Calculated properties

Formula; Space group; Functional; Result
InGa4N3Bi2; R3m; MACE-MPA-0 (machine-learned potential); "volume of the unit cell (hexagonal axes) 581.2 Å³; number of atoms in the cell 30"
lanthanum metaborate; P2_1/c; r2SCAN meta-GGA; volume of the unit cell (40 atoms) 364.0 Å³
Au4P2S6; P1; optB86b-vdW; volume of the unit cell (12 atoms) 260.5 Å³
WMo3; P2/m; DFT (PBEsol); "volume of the unit cell 61.57 Å³; number of formula units Z 1"
AlCuGeSe4; I-4; r2SCAN+rVV10; volume of the unit cell (Z = 2) 326.2 Å³
TiMnCo2Ir2Al2; P-4m2; r2SCAN meta-GGA; "volume of the unit cell 104.6 Å³; number of formula units Z 1"
face-centered tetragonal indium; -; r2SCAN+SOC; "volume of the unit cell 52.50 Å³; number of atoms in the cell 2"
rock-salt lithium hydride; -; r2SCAN meta-GGA; "volume of the unit cell 64.30 Å³; number of formula units Z 4; volume per atom 8.037 Å³"
hafnium oxide; P4_2/nmc; r2SCAN meta-GGA; "volume of the unit cell (Z = 2) 65.50 Å³; volume per atom 10.92 Å³"
In4AgPtSr2; Amm2; r2SCAN meta-GGA; "volume of the unit cell (16 atoms) 405.3 Å³; volume per atom 25.33 Å³"
orthorhombic perovskite barium titanate; -; PET-OMAD-S (machine-learned potential); "volume of the unit cell 127.8 Å³; number of formula units Z 2"
TaHf4N4; I4/m; r2SCAN meta-GGA; "volume of the unit cell 225.0 Å³; number of formula units Z 2"